Computed values

ScAgSe2 in P-3m1, carriers: holes by a model fitted to full electron-phonon transport (PBEsol, on bands fitted to HSE06's, with spin-orbit coupling) => optimised power factor S²σ for hole doping (directional mean, model calibrated on full matrix elements) 4.4 μW/(cm K²)
LiSbO3 in R-3 by a model fitted to full electron-phonon transport (PBEsol, on bands fitted to HSE06's) => optimised power factor S²σ for hole doping (directional mean, model calibrated on full matrix elements) 4.6 μW/(cm K²)
2H-MoS2 in P63/mmc by a model fitted to full electron-phonon transport (PBEsol, on bands fitted to HSE06's) => optimised power factor S²σ for hole doping (directional mean, model calibrated on full matrix elements) 22 μW/(cm K²)
Zn2TeSe in I-42d by a model fitted to full electron-phonon transport (PBEsol, on bands fitted to HSE06's, with spin-orbit coupling) => optimised power factor S²σ for hole doping (directional mean, model calibrated on full matrix elements) 11 μW/(cm K²)